DFT results

cubic TiC by DFT-PBE => unit-cell volume (Z = 4) 81.45 Å³, volume per atom 10.18 Å³
PdTiO4 (Cmmm) by r2SCANh => unit-cell volume 124.6 Å³, number of formula units Z 2
Cd4S2TeSe (P-4m2) by Stillinger-Weber (force field) => unit-cell volume 442.1 Å³, number of atoms in the cell 16
ReO2Cl2 (I4/mmm) by r2SCAN+rVV10 => unit-cell volume 194.9 Å³, number of atoms in the cell 10
BaCaMnO4 (I4mm) by MACE-MPA-0 (machine-learned potential) => unit-cell volume (Z = 2) 196.9 Å³
RbHgNpTe3 (Cmcm) by r2SCAN+rVV10 => unit-cell volume (Z = 4) 863.0 Å³
SbB2N3 (R-3c) by rev-vdW-DF2 => unit-cell volume (hexagonal axes, Z = 6) 389.9 Å³, volume per atom 10.83 Å³
CuHgTlTe3 (Cm) by DFT-PBEsol => unit-cell volume (12 atoms) 381.9 Å³
Hf2CN (P4/mmm) by CHGNet 0.3.0 (machine-learned potential) => unit-cell volume (Z = 1) 48.36 Å³
DyGdNi2B8 (I4/mmm) by PBE+U => unit-cell volume (48 atoms) 486.2 Å³, volume per atom 10.13 Å³
Pb4Sn2S3Se3 (Cm) by DFT-HSE06 => unit-cell volume (24 atoms) 666.7 Å³
InAlSb2 (P-4m2) by DFT-PBEsol => unit-cell volume 127.0 Å³, number of atoms in the cell 4, volume per atom 31.74 Å³